With DFT (r2SCAN), we obtain for the (11-20) surface of Mg2SeS (P3m1) (ending in Mg2SeS over Mg2SeS) a mean of the two principal surface stresses (tension positive) of 0.1 N/m.

Calculations on a neutral N monovacancy in wurtzite-derived Zn3WN4 with DFT (r2SCAN) yield a change in net spin moment caused by a single vacancy of 1 μB.

With r2SCAN with the coupling to phonons, we obtain for Al3Si (Pm-3m) (spin-orbit: if heavy) an electronic heat capacity coefficient calculated with r2SCAN, after any correction for spin-orbit interaction of 6.55 mJ/(mol K²).

With HSE12s, we obtain for a 2D sheet of NbGeTe4 (Cmc21) (1-layer-thick film) a calculated E_gap of 0.00 eV.

Calculations on CuSO4·3H2O (Cc) with r2SCAN+U+rVV10 yield a Weiss constant θ of -0.32 K.

With DFT (r2SCAN), we obtain for ScCu2Zn (P63/mmc) a shear modulus μ of 40.9 GPa, a Young's modulus E of 109 GPa, a Poisson's coefficient ν of 0.33, a volumetric mass density of 6.55 g/cm^3, a bulk modulus (K) of 110 GPa and a universal anisotropy of 0.20.

Calculations on C6H3Li2N3O7 (P21) with hybrid DFT (HSE06) yield a calculated minimum vertical gap between the valence and conduction bands of 4.43 eV and a calculated band gap with SOC of 4.27 eV.

With DFT (r2SCAN), we obtain for YHfCoAs2 (P63mc) an effective mass of electrons of 0.54 m₀.

Calculations on ordered MgTe0.25Se0.5S0.25 (P-4m2) with hybrid DFT (HSE06) yield a calculated E_gap of 2.86 eV.

Calculations on Ca3Mn2O6 (I4/mmm) with r2SCAN+U yield a shear modulus μ of 82.5 GPa, a Young's modulus E of 206 GPa, a Poisson's coefficient ν of 0.25, a volumetric mass density of 4.06 g/cm^3, a bulk modulus (K) of 134 GPa and a universal anisotropy of 0.26.

Calculations on Rb4Cd2PbGe (Amm2) with DFT (r2SCAN) yield a hole effective mass along the b axis of 0.74 m₀, a mh* (∥ a) of 1.3 m₀ and a hole effective mass along [001] of 3.4 m₀.

With r2SCAN+rVV10, we obtain for R-3m RbNdS2(10-14) on Fm-3m Rb2S(111) a work of separation W_sep of 0.38 J m-2, a shortest interfacial contact distance of 3.06 Å and an interface dipole Δ of 1.68 eV.

Calculations on CuInSn (C2/m) (keeping the AuInSn lattice) with DFT-PBEsol yield a mean nearest-neighbor separation of 2.730 Å and an average Cu-site bond length (7 nearest neighbors) of 2.763 Å.

With hybrid DFT (HSE06), we obtain for TlPbCoCl5 (C2/c) a calculated minimum vertical gap between the valence and conduction bands of 4.13 eV and a calculated band gap with SOC of 3.96 eV.

With DFT (r2SCAN), we obtain for YScPtGa (Amm2) a shortest Pt–Ga bond length of 2.71 Å, a shortest Sc–Ga bond length of 2.88 Å and a shortest Y–Pt bond length of 2.91 Å.

With DFT (r2SCAN), we obtain for ordered Al0.5In0.5P0.25As0.25Sb0.5 (Fmm2) a lowest zone-center optical phonon frequency (negative if imaginary) of 63.83 cm⁻¹.

Calculations on the H interstitial complexed with a Sn atom occupying a Ge lattice site in zinc-blende Si0.5Ge0.5 (F-43m) (ordered mixed crystal) with DFT (r2SCAN) (remark: Sn_Ge–H_i(+1) can rearrange into a lower defect; Sn_Ge(0) can rearrange into a lower defect) yield a complex binding energy (positive = bound) for (Sn_Ge-H_i)[+] formed from Sn_Ge[0] + H_i[+] of 0.02 eV.

With DFT (r2SCAN), we obtain for CsMgScF6 (Imma) a stiffness coefficient c11 of 101 GPa, a stiffness coefficient c12 of 26.9 GPa, a stiffness coefficient c13 of 33.8 GPa, a stiffness coefficient c22 of 96.0 GPa, a stiffness coefficient c23 of 25.5 GPa and a stiffness coefficient c33 of 85.2 GPa.

Calculations on beta-GaO(OH) with DFT (r2SCAN) yield an avg. on-site spring constant k of Ga of 281 N/m, an avg. on-site spring constant k of O of 305 N/m and an avg. on-site spring constant k of H of 203 N/m.

With DFT (r2SCAN), we obtain for Ca2FeN2 (C2/m) (for T = 300 K) a lattice thermal conductivity κL in the a direction of 9.7 W/m-K, a κL along b of 10 W/m-K and a κph ∥ c of 7.8 W/m-K.

Calculations on a Zn-on-Ag antisite defect in kesterite Ag2ZnGeS4 (I-4) (Wyckoff 2a (0, 0, 0), at the chemical potential limit that most favors the defect) with r2SCAN with HSE06 band edges (remark: further charges may be stable) yield a defect formation energy E^f for a mid-gap Fermi level of 0.39 eV.

Calculations on a Fe atom occupying a vanadium lattice site (site 2 of 2) in V4AuC2S (P-6m2) (1 of 16 replaced) with DFT (r2SCAN) yield an energy of substitution of 2.06 eV.

With MS-PBEl, we obtain for C16H28CuN2O2 (C2/c) (remark: doubtful: it includes the strain energy of another functional's geometry) a formation energy from the elements of -0.18 eV per atom.

Calculations on conduction electrons in KZnB3O6 (P-1) with HSE06 with spin–orbit coupling yield a Seebeck coefficient S at T = 600 K and doping concentration 1e+18 cm⁻³ of -515 μV/K, a Seebeck coefficient S at T = 600 K and doping concentration 1e+19 cm⁻³ of -319 μV/K and a Seebeck coefficient S at T = 600 K and doping concentration 1e+20 cm⁻³ of -140 μV/K.